Calculated properties

| Formula | Space group | Theory | net spin moment [μB/atom] |
|---|---|---|---|
| Cs2MoO2F4 | I4/mmm | r²SCAN+rVV10 | 0.00 |
| CaLu2O4 | Fd-3m | r²SCANh | 0.00 |
| Ti2O3 | P-4m2 | PBE | 0.00 |
| Nb6O13 | C2/m | PBEsol | 0.00 |